Calculated properties

crystal & symmetry & functional & result \\
\hline
Rb3Cu3As2 & R-3m & r2SCAN+rVV10 & cell volume (hexagonal axes) 632.2 Å³; number of atoms in the cell 24 \\
rock-salt InN & Fm-3m & DFT (LDA) & conventional cell volume 99.21 Å³; number of atoms in the cell 8 \\
K$_{2}$SnTe$_{3}$ & Cmce, #64 & DFT-HSE06 & cell volume (48 atoms) 1791 Å³ \\
Sc2IrO6 & P42/mnm & MACE-MPA-0 (machine-learned potential) & unit cell volume 216.7 Å³; number of atoms in the cell 18 \\
Ga$_{4}$PNAs$_{2}$ & Pm, #6 & MACE-MPA-0 (machine-learned potential) & volume of the unit cell 157.4 Å³; number of atoms in the cell 8 \\
ordered YSe$_{0.75}$S$_{0.25}$ & I4/mmm, #139 & DFT-r2SCAN & unit-cell volume (16 atoms) 371.5 Å³ \\
BaNa2S2 & P-3m1 & DFT-PBEsol & conventional cell volume 131.8 Å³; number of atoms in the cell 5 \\
CdGe$_{4}$S$_{5}$ & I4/mmm, #139 & PET-OMat-S (machine-learned potential) & conventional cell volume 406.1 Å³; number of formula units Z 2 \\
LaY$_{4}$ & I4/m, #87 & vdW-DF3-opt2 & volume of the conventional unit cell (Z = 2) 321.7 Å³; volume per atom 32.17 Å³ \\
Ti3Ag & Pm-3n & DFT (LDA) & cell volume (Z = 2) 126.5 Å³ \\
Cu$_{2}$In$_{3}$Sn & Fmm2, #42 & DFT-r2SCAN & cell volume V (24 atoms) 473.5 Å³ \\
AcMn$_{2}$H$_{6}$ & P6/mmm, #191 & DFT-r2SCAN & cell volume 90.18 Å³; number of atoms in the cell 9; volume per atom 10.02 Å³ \\
NiPd2Si4 & C2/m & DFT-PBEsol & cell volume V 201.6 Å³; number of atoms in the cell 14 \\
CdBa$_{2}$Ca$_{2}$Pd$_{3}$O$_{8}$ & P4/mmm, #123 & MACE-MPA-0 (machine-learned potential) & volume of the unit cell 258.6 Å³; number of formula units Z 1 \\
Fe$_{7}$Co$_{5}$Pt$_{2}$ & Cmmm, #65 & DFT-PBE & unit cell volume 347.7 Å³; number of atoms in the cell 28 \\
B2 PtAl & - & PET-MAD-S 1.6 (machine-learned potential) & cell volume V (Z = 1) 29.05 Å³ \\
Mn$_{7}$P$_{4}$ & P-6m2, #187 & DFT-r2SCAN & unit cell volume (11 atoms) 138.6 Å³; volume per atom 12.60 Å³ \\
GaB$_{4}$As$_{5}$ & Imm2, #44 & DFT-PBEsol & volume of the unit cell 304.0 Å³; number of formula units Z 2 \\
HfTiC$_{2}$ & Pmmn, #59 & DFT-r2SCAN & conventional cell volume 90.87 Å³; number of formula units Z 2 \\
NaHg$_{2}$TiF$_{6}$ & P-1, #2 & r2SCAN+U & unit cell volume 352.8 Å³; number of formula units Z 2 \\
pyrochlore La2Hf2O7 & Fd-3m & DFT-r2SCAN & volume of the conventional unit cell (Z = 8) 1250 Å³ \\
perfluoronaphthalene (C$_{10}$F$_{8}$) & - & rVV10 & unit-cell volume (36 atoms) 431.4 Å³ \\
MgSn$_{4}$O$_{5}$ & R3m, #160 & DFT-PBE & unit cell volume (hexagonal axes) 584.8 Å³; number of formula units Z 3; volume per atom 19.49 Å³ \\
SrTiO$_{3}$ (strontium titanate) & R3c, #161 & DFT-PBEsol & cell volume V (hexagonal axes) 354.7 Å³; number of atoms in the cell 30 \\
Ni16Ge15Te & Pm & DFT-r2SCAN & unit cell volume 445.8 Å³; number of formula units Z 1; volume per atom 13.93 Å³ \\
La5Cu19P12 & P-62m & DFT-r2SCAN & unit cell volume 555.8 Å³; number of atoms in the cell 36 \\
SiO2 & P212121 & DFT-PBEsol & unit cell volume 358.1 Å³; number of atoms in the cell 24 \\
WTa$_{3}$Co$_{7}$Cu & P3m1, #156 & PET-OMat-S (machine-learned potential) & conventional cell volume 151.2 Å³; number of formula units Z 1 \\
Ba$_{2}$Pt$_{2}$ZnCd & C2/m, #12 & BEEF-vdW & unit cell volume 689.0 Å³; number of formula units Z 4 \\
CoPd$_{4}$Zn & P4/mmm, #123 & DFT-PBEsol & cell volume V 81.90 Å³; number of atoms in the cell 6; volume per atom 13.65 Å³ \\
Ga$_{4}$NSbPAs & I-4, #82 & DFT-HSE06 & unit-cell volume 319.7 Å³; number of formula units Z 2 \\
Ti$_{2}$NbGe$_{6}$ & C222, #21 & DFT-r2SCAN & unit cell volume 286.0 Å³; number of atoms in the cell 18 \\